First-principles data

According to r²SCAN, Ba2Au4In3Sb (P-4m2) has a nearest neighbours (Au–In) of 2.73 Å, a nearest neighbours (Au–Sb) of 2.86 Å and a nearest neighbours (Ba–Au) of 3.64 Å.